Simulation summary

We ran Stillinger-Weber (force field) on HgZnSeS in R3m and found that its volume of the conventional unit cell (hexagonal axes, 12 atoms) is 285.2 Å³ and its volume per atom is 23.77 Å³.

We ran r2SCAN meta-GGA on Fe<sub>5</sub>NiTi<sub>6</sub> in Cmmm and found that its volume of the conventional unit cell is 316.6 Å³ and its number of formula units Z is 2.

When I<sub>2</sub>La<sub>2</sub>Te in R-3m is calculated with r2SCAN+rVV10, the volume of the conventional unit cell (hexagonal axes, 15 atoms) is 578.5 Å³.

When thiospinel CuRh<sub>2</sub>S<sub>4</sub> is calculated with MS2, the volume of the conventional unit cell (Z = 8) is 945.8 Å³.

We ran MS-B86bl on HfPbO4 in Cmmm and found that its volume of the conventional unit cell (Z = 2) is 162.7 Å³.

We ran PET-OMat-S (machine-learned potential) on CdFeO<sub>2</sub> in Pmmm (remark: doubtful) and found that its volume of the conventional unit cell is 49.39 Å³, its number of formula units Z is 1 and its volume per atom is 12.35 Å³.

When CsF<sub>2</sub>Tl in R-3m is calculated with r2SCAN+rVV10, the volume of the conventional unit cell (hexagonal axes) is 281.9 Å³ and the number of atoms in the cell is 12.

When Ga<sub>2</sub>GeRh<sub>2</sub> in P-3m1 is calculated with vdW-DF3-opt2, the volume of the conventional unit cell is 78.41 Å³ and the number of formula units Z is 1.

When CdO<sub>3</sub>Sn in R3c is calculated with BEEF-vdW, the volume of the conventional unit cell (hexagonal axes) is 393.3 Å³ and the number of atoms in the cell is 30.

When Na4Y3PaSe8 in R-3m is calculated with r2SCAN+rVV10, the volume of the conventional unit cell (hexagonal axes) is 1216 Å³ and the number of formula units Z is 3.

We ran DFT-LDA on ClITl<sub>2</sub> in Amm2 and found that its volume of the conventional unit cell is 252.5 Å³, its number of atoms in the cell is 8 and its volume per atom is 31.56 Å³.

When Ba<sub>7</sub>F<sub>48</sub>Ir<sub>8</sub>Mg in P1 is calculated with r2SCAN meta-GGA, the volume of the conventional unit cell (Z = 1) is 915.2 Å³ and the volume per atom is 14.30 Å³.